DFT results

[r2SCAN+rVV10] Sr2P in Cmce: unit cell volume (Z = 4) = 509.8 Å³, volume per atom = 42.48 Å³
[PET-OMAD-S (machine-learned potential)] TiV2Ir in #40: unit cell volume = 221.1 Å³, number of atoms in the cell = 16
[rev-vdW-DF2] ZrRh2Cu in #123: unit cell volume = 60.09 Å³, number of formula units Z = 1, volume per atom = 15.02 Å³
[PBE+U] K2NaCr3F12 in #166: unit cell volume (hexagonal axes) = 869.9 Å³, number of atoms in the cell = 54, volume per atom = 16.11 Å³
[optB88-vdW] Ba2Sr2P2O in #139: unit cell volume = 400.8 Å³, number of formula units Z = 2
[MACE-MPA-0 (machine-learned potential)] Ni2Ag3Cu2 in #12: unit cell volume = 200.0 Å³, number of formula units Z = 2
[DFT-PBEsol] Cd2BeSe3 in I-4m2: unit cell volume (Z = 2) = 288.3 Å³, volume per atom = 24.02 Å³
[DFT-PBEsol] Ti3SiO8 in #71: unit cell volume = 233.0 Å³, number of formula units Z = 2
[PET-OMAD-S+D3(BJ) (machine-learned potential)] ruthenium tetroxide (RuO4) in #15: unit cell volume (Z = 4) = 296.7 Å³
[vdW-DF-cx] LaRu2Si in #63: unit cell volume (16 atoms) = 298.4 Å³
[DFT-r2SCAN] RaPa2O6 in #123: unit cell volume (Z = 1) = 166.2 Å³
[DFT-r2SCAN] calcium hydride fluoride (CaHF) in #216: unit cell volume (12 atoms) = 160.6 Å³, volume per atom = 13.38 Å³
[SevenNet-0 (machine-learned potential)] BaLaN in #129 (remark: doubtful: it relaxed to a cell whose proportions differ from the given one's by over 8%): unit cell volume = 204.2 Å³, number of atoms in the cell = 6
[DFT-r2SCAN] ScZrB24 in #166: unit cell volume (hexagonal axes) = 606.8 Å³, number of atoms in the cell = 78
[DFT-r2SCAN] TaNiGe in Pnma: unit cell volume (Z = 4) = 167.6 Å³
[HSE03] ScCoIr2B2 in Cccm: unit cell volume (24 atoms) = 286.3 Å³
[BEEF-vdW] tolbachite (copper(II) chloride) in #12: unit cell volume (6 atoms) = 155.3 Å³, volume per atom = 25.88 Å³
[DFT-r2SCAN] SbNO in #9: unit cell volume = 241.4 Å³, number of formula units Z = 4
[DFT-PBEsol] Sm2ZnAl in Cmmm: unit cell volume (Z = 2) = 193.7 Å³
[DFT-r2SCAN] Al8P3As4Sb in Pm: unit cell volume = 363.4 Å³, number of atoms in the cell = 16
[HSE06+D3] TaO2I in #63: unit cell volume (16 atoms) = 309.1 Å³
[HSE12] VGa2 in #180: unit cell volume = 133.1 Å³, number of atoms in the cell = 9
[PET-MAD-S 1.6 (machine-learned potential)] platinum diarsenide (PtAs2) in #205: unit cell volume (Z = 4) = 218.3 Å³
[DFT-r2SCAN] Mn7Al17O32 in #215: unit cell volume = 547.1 Å³, number of formula units Z = 1, volume per atom = 9.770 Å³
[DFT-r2SCAN] BiGeOsO6 in #149: unit cell volume (Z = 1) = 112.6 Å³
[DFT-r2SCAN] Ba2Mg4Cu2ZnCd in P4mm: unit cell volume = 513.8 Å³, number of formula units Z = 2, volume per atom = 25.69 Å³
[DFT-PBE] LiPd7 in Fm-3m: unit cell volume (Z = 4) = 483.8 Å³
[r2SCAN+rVV10] WMoIrCu in #47: unit cell volume = 56.62 Å³, number of formula units Z = 1
[r2SCAN+rVV10] Sr2Ir2ZnCd3 in #6: unit cell volume = 192.9 Å³, number of formula units Z = 1, volume per atom = 24.11 Å³
[PET-OMat-S (machine-learned potential)] GaBNAs in R3m: unit cell volume (hexagonal axes) = 157.7 Å³, number of formula units Z = 3
[DFT-HSE06] InGa4AsP4 in #160: unit cell volume (hexagonal axes) = 657.9 Å³, number of formula units Z = 3
[DFT-r2SCAN] GeWSiN4 in #160: unit cell volume (hexagonal axes) = 232.7 Å³, number of formula units Z = 3